Q: What does HSE06 + spin-orbit coupling give for hole carriers in BeCdSe<sub>2</sub> (space group Pna2<sub>1</sub>, orthorhombic)?
A: The max. power factor/τ (T = 300 K) is 5.5 ×10¹⁰ W/(m K² s), the max. power factor/τ (T = 600 K) is 16 ×10¹⁰ W/(m K² s) and the max. power factor/τ (T = 900 K) is 26 ×10¹⁰ W/(m K² s).

Task: estimate the Boltzmann equation in r2SCAN, with O's mass set to 4 result for thortveitite-type indium pyrosilicate (temperature: 300, mass of: O, mass: 4.0).
Answer: r2SCAN Boltzmann-transport lattice thermal conductivity κ<sub>lat</sub> at room temperature, averaged over x, y and z, with the mass of one element artificially changed 17.26 W/(m·K), largest eigenvalue of κ<sub>lat</sub> (r2SCAN, phonon BTE, T = 300 K, one element's mass altered) 22.04 W/(m·K), lattice thermal conductivity along the least conductive direction at room temperature (BTE, r2SCAN, one element's atomic mass modified) 14.61 W/(m·K), κ<sub>L</sub>,max/κ<sub>L</sub>,min at room temperature (r²SCAN, BTE, mass of one element modified) 1.51, r2SCAN BTE isotope-pure κ<sub>ph</sub> at room temperature, averaged over directions, with one element assigned a different mass 17.30 W/(m·K) and mean fractional linewidth ⟨Γ/ω⟩ at room temperature from the phonon BTE (r2SCAN, one element assigned a different mass) 1.68 %

Task: estimate the r2SCAN+U and HSE06 result for strontium manganese trioxide (SrMnO<sub>3</sub>) (space group C222<sub>1</sub>, orthorhombic).
Answer: ν of the strongest IR band 357 cm-1, intensity of the strongest IR band 1233 km/mol, total integrated IR intensity 5819 km/mol and ω<sub>LO</sub>,max 819 cm-1

Q: What does HSE03 give for V<sub>3</sub>Se (space group Pm-3n, cubic) (on the lattice of Nb3Se)?
A: The lowest zone-center optical phonon frequency (negative if imaginary) is -217.1 cm-1.

Task: estimate the r2SCAN+rVV10 result for Al<sub>4</sub>InAs<sub>5</sub> (space group C2, monoclinic).
Answer: signed distance to the hull of all other phases (positive above) 5 meV per atom

Task: estimate the r2SCAN+rVV10 result for Nb<sub>2</sub>TeSe<sub>3</sub>I<sub>4</sub> (space group P-1, triclinic).
Answer: V/N 30.9 Å3/atom

Task: estimate the r2SCAN result for Hf<sub>2</sub>MgC (space group P6<sub>3</sub>/mmc, hexagonal).
Answer: shear modulus G 53.3 GPa, modulus of elasticity in tension 137 GPa, Poisson's ratio σ 0.28, density 8.96 g/cm^3, bulk modulus B 104 GPa and universal anisotropy factor A<sub>U</sub> 2.4

Task: estimate the r2SCAN result for PdNiSi (space group P-62m, hexagonal).
Answer: high-energy cut-off of the phonon spectrum 52 meV